crystal	space group	method	volume of the unit cell (Z = 1) [Å³]	volume per atom [Å³]
hexagonal YRh6Ge4	No. 187	r²SCAN	169.0	15.36